When the manganese vanadium fluoride MnVF4 (space group P2_1/c, #14) (at a temperature of 300 K) is calculated with r2SCAN+U, the lattice thermal conductivity is 7.4 W/m·K, the isotopically pure lattice thermal conductivity is 7.4 W/m·K, the lattice thermal conductivity at a crystallite size of 100 nm is 5.7 W/m·K, the lattice contribution to the thermal diffusivity is 2.7 mm²/s, the volumetric specific heat at constant volume is 2.77 MJ/(m³ K) and the heat-capacity-weighted mean anharmonic linewidth relative to frequency (%) is 2.3. We ran r²SCAN on H_i diffusion in rutile GeO2 (+1 charge state) and found that its migration energy barrier along the [0 0 1] direction is 0.71 eV and its upper bound to the energy barrier for migration in three dimensions is 1.63 eV. We ran r2SCAN + spin-orbit coupling on Ni3Pt4Sb (space group I4/mmm) and found that its spin magnetization is 0.31 T. We ran r2SCAN with HSE06 band edges on a film of AuCu on GaAs(001) (remark: this method failed its lab check) and found that its electron barrier height is 0.66 eV and its hole barrier height is 0.57 eV. When intermetallic ScZrNi2Al4 (space group Amm2, #38) is calculated with r²SCAN, the electron–phonon mass-enhancement parameter λ is 0.17, the partial λ of the lowest three phonon branches relative to λ_tot is 23 %, the superconducting transition temperature is 0.00 K, the superconducting critical temperature T_c (anisotropic calculation) is 0.00 K, the renormalized Sommerfeld coefficient γ_0(1 + λ_ep) is 5.7 mJ/(K² mol of formula units) and the density of states at the Fermi level for both spins is 0.26 per eV per atom. When the holmium silver telluride HoAgTe2 (space group P-42_1m, #113) is calculated with r2SCAN + spin-orbit coupling (remark: The undoped crystal's own electrons and holes change the coefficient by 10 μV/K or more up to 10¹⁸ per cm³ at 900 K, and the second set's often at heavier doping and lower temperature too. Those values hang on the gap, and on giving electrons and holes the same relaxation time. r2SCAN usually makes a gap too narrow. In the DFT code and without spin-orbit coupling, HSE06 gives these bands a gap of 1.42 eV), the intrinsic electrical conductivity divided by the relaxation time at 600 K is 0.00025 ×10¹⁸ per Ω m s and the intrinsic electrical conductivity divided by the relaxation time at 900 K is 0.014 ×10¹⁸ per Ω m s. We ran PBE0 on γ-MgH2 (ε_[010] = -1.6%, uniaxial) and found that its theoretical energy band gap is 5.4 eV. We ran r2SCAN+D3(BJ) on the magnesium lead iodide MgPb2I6 (space group C2/m, #12) (+3% [010] uniaxial strain, lateral dimensions fixed) and found that its average nearest-neighbor distance ⟨d_NN⟩ is 3.071 angstrom, its shortest Mg nearest-neighbour distance is 2.913 angstrom and its longest Mg bond length in the first coordination shell is 3.034 angstrom. We ran r²SCAN on the (100) face of spinel Zr2CuS4 (terminated by Zr2S4 over Cu) and found that its E_vac − E_F is 4.3 eV. We ran r²SCAN on the tantalum molybdenum nitride Ta3Mo3N4 (space group P4mm, #99) and found that its bulk modulus B is 331 GPa. When C5H6OS (space group P21/c) is calculated with r2SCAN+rVV10, the number of electrons in occupied 2p states per C atom is 2.8, the mean energy of the filled carbon 2p states measured from the valence band edge is -5.05 eV, the number of electrons in occupied 1s states per H atom is 0.6, the mean energy of the filled hydrogen 1s states measured from the valence band edge is -5.96 eV, the number of electrons in occupied 2p states per O atom is 4.1 and the mean energy of the filled oxygen 2p states measured from the valence band edge is -5.11 eV. When the zinc hydride ZnH2 (space group Cmce, #64) is calculated with HSE, the theoretical energy band gap is 2.2 eV.